Calculated properties

* OsSi2 [Cmce], (211) surface: r2SCAN surface energy σ 2.10 J m⁻²
* SrGeS3 [P21/c], (11-1) surface: r²SCAN+rVV10 (remark: perhaps lowered by a distortion) surface energy σ 0.55 J m⁻²
* TlFe2S3 [P21/m], (10-1) surface, ending in Tl over S: r2SCAN surface energy σ 0.10 J m⁻²
* orthorhombic ZnSb(100) surface: r2SCAN surface energy σ 0.42 J m⁻²
* CuAu-I-type PdMn(001) surface, top layer half a plane of Mn, then Pd: r2SCAN surface energy σ 2.16 J m⁻²
* kyawthuite (BiSbO4), (301) slab, top layer BiSbO4, then BiSbO4: r2SCAN surface energy σ 1.27 J m⁻²
* GdTiNbO6 [Pna21], (111) surface: r2SCAN surface energy σ 1.29 J m⁻²
* Co2Cu5 [C2/m], (001) surface, 7.6 Å film: vdW-DF-cx (remark: doubtful: it includes the strain energy of another functional's geometry) surface energy σ 3.37 J m⁻²
* ZnCaAs(110) surface [C2/m], 11.6 Å film: HSE06 (remark: doubtful: it includes the strain energy of another functional's geometry) surface energy σ 1.00 J m⁻²
* CuV2O6 [P-1], (110) surface, 12.8 Å film: PBEsol surface energy σ 0.73 J m⁻²
* In2RaP2(10-10) surface [P63/mmc]: r2SCAN surface energy σ 0.57 J m⁻²
* AlAg11Li4(001) surface [I4/mmm]: r2SCAN surface energy σ 0.92 J m⁻²